DFT results

rock-salt ZnO (Fm-3m) by GGA-PBE => Poisson's ratio (Hill) 0.336, longitudinal wave velocity of the polycrystalline aggregate 6.117 km s⁻¹, S-wave velocity of the polycrystalline material 3.038 km s⁻¹, Debye temperature ΘD from the average sound velocity 468.5 K; vs experimental value: ZnO (P63mc): Poisson's ratio = 0.351 (ceramic, 298 K, 0.5% porosity), transverse speed of sound = 2.945 km/s (300 K); ZnO (hexagonal, point group 6mm, P63mc): longitudinal speed of sound = 6400 m/s (single crystal, extensional mode); ZnO (wurtzite, P63mc): Debye temperature = 416 K (extrapolated to 0 K)
NbGa2 (P6/mmm) by GGA-PBE => average volume per atom 16 Å³/atom
PtIr2(NH3)10Cl10 (C2/m) by r2SCAN+D4 => theoretical density 3.19 g/cm³, decomposition energy (negative if stable) 21 meV atom⁻¹
Tl3VO4 (I-43m) by r2SCAN with spin-orbit coupling => r2SCAN spin splitting at the valence band maximum 0.000 meV, energy of the split-off conduction band above the conduction band edge with the r²SCAN meta-GGA 0.428 eV, CBM spin splitting (r2SCAN) 0.000 meV, r2SCAN Rashba coefficient αR at the CBM 0.00 eV Å, valley splitting at the valence band maximum (r2SCAN) 0.000 meV
ZnSe–ZnTe mixed crystal with 50% ZnTe and As impurities at a density of 10^16.15 cm⁻³ (growth conditions: 550 °C, anion share 0.5) by r2SCAN => base-10 logarithm of the hole concentration per cm³ 16.03, μ − μ_sat -0.589 eV
TaOs2B (C2/m), no spin by r²SCAN => theoretical density 18.46 g/cm³, atomization energy per atom 7.96 eV per atom, DOS at the Fermi level 0.43 per eV per atom
L12 TiPd3, on the lattice of TiZn3 by r²SCAN (remark: doubtful) => density of states N(E) averaged over approximately EF ± 0.2 eV 0.310 states/eV per atom
Ni4TiGeO8 (F-43m), N incorporated on the O sublattice (next to 1 Ge), 3.12% N by GGA-PBEsol (remark: not the ground state) => length of lattice vector a 8.226 Å, mean separation between the doped site and its nearest neighbour (NN) 1.881 Å, relative change in volume per atom -0.252 %
wurtzite CdO (P63mc) by GGA-PBEsol (remark: doubtful) => αV/3 (300 K) 0.025 ppm/°C; vs experimental value: CdO (NaCl type, Fm-3m): linear thermal expansion coefficient = 13.2 10⁻⁶/K (mean coefficient on heating, labelled alpha-1000)
HfMoCP (P3m1) by GGA-PBEsol (remark: without LO-TO splitting) => highest phonon wavenumber at q = 0 (without LO–TO splitting) 599 cm⁻¹
ScInN2 (P3m1) by PET-OMat-S+D3(BJ) (machine-learned potential) => GH 47.42 GPa, VRH Young's modulus 127.3 GPa, elastic constant C11 216.4 GPa, elastic constant C12 114.5 GPa, elastic constant C13 101.4 GPa, elastic constant C33 159.8 GPa
CsRbYF5 (C2221), temperature: 200 by Boltzmann equation in PET-MAD, on a structure that the potential relaxed and DFT didn't => orientationally averaged κph at T = 200 K from the BTE with MLIP force constants 0.73 W/m·K, BTE-calculated κ_latt in the direction of easiest heat flow at 200 K (ML interatomic potential) 1.02 W/m·K, lowest directional lattice thermal conductivity at 200 K from the Boltzmann transport equation with a machine-learning interatomic potential 0.55 W/m·K, κL,max/κL,min at 200 K (MLIP, BTE) 1.87, average lattice thermal conductivity without isotope scattering at 200 K from the Boltzmann transport equation with a machine-learned interatomic potential 0.73 W/m·K, avg. phonon linewidth/frequency (200 K, BTE, ML potential) 5.9 %
CaV2O5 (Cmcm) by r2SCAN+U+rVV10 => magnetization M 0.0 μB per atom
cubic K2SnBr6 (Fm-3m) by HSE => calculated Eg 2.3 eV
SrLiP (P63/mmc) by GGA-PBEsol => calculated Eg 1.2 eV
Cs2Zn10P3Br13 (Cm) by HSE => calculated Eg 3.2 eV
FePCl8 (Pbcm) by r2SCAN+U+rVV10 => magnetization M 0.0 μB per atom
BaMn4GeAs2 (P4/mmm) by r²SCAN => calculated Eg 0.4 eV
RbTlWO4 (C2) by r²SCAN => heat of formation -2.1 eV per atom
In4PN3 (P-43m) by GGA-PBEsol => calculated Eg 0.0 eV
rock-salt BaS (Fm-3m), at 1 GPa by DFT-LDA => birefringence (ne − no) 0.000
β-cristobalite SiO2 (I-42d), -1% biaxial strain in the (001) plane by DFT-LDA => harmonic average of the effective mass of holes over crystal directions 3.558 m_0, strain energy per atom 0.268 meV atom⁻¹, average in-plane stress (σxx + σyy)/2 (tensile > 0) -0.326 GPa
AgCuS (Cmcm), (010) surface, 10.1 Å film by vdW-DF-cx => E_vac − E_CBM 4.5 eV
Mg3Pd3SnSb2 (I-4m2), wavelength: 633, thickness: 10 by PBEsol, from the optical spectrum => intraband plasma energy ħω_p 5.82 eV